Simulation summary

DFT-r2SCAN gives CoMn₂Fe₃O₈ (P1̄) a total magnetic moment per formula unit of 7.0 μB. r2SCAN+rVV10 gives γ′-AlNi₃ (Pm3̄m) a magnetic moment of 0.88 μB per formula unit. DFT-r2SCAN gives TlGaO₃ (R3̄) a total magnetic moment per formula unit of 0.00 μB. DFT-HSE06 gives Fe3Co2 (I4/mmm) a magnetic moment of 12.59 μB per formula unit. DFT-r2SCAN predicts that La₅Bi (Cmmm) has a magnetic moment of 0.08 μB/formula unit. DFT-r2SCAN gives CaNH (I4mm) a net magnetic moment of 0.00 μB per formula unit. DFT (LDA) predicts that ThNiZn12 (Fm-3c) has a magnetic moment per formula unit of 0.00 μB. DFT-r2SCAN gives NaErO₂ (R3̄m) (remark: 4f moments left out) a magnetic moment per formula unit of 0.00 μB. DFT-r2SCAN gives orthorhombic RuB₂ a magnetic moment of 0.00 μB/formula unit. r2SCAN+rVV10 gives Bi2PoS2 (P21/c) a total spin moment of 0.00 μB/formula unit. r2SCAN+U gives Mn₂As₂O₅ (C2) a net magnetic moment of 0.00 μB/formula unit. DFT-HSE06 gives RaB2O3F2 (P321) a net moment per formula unit of 0.00 μB.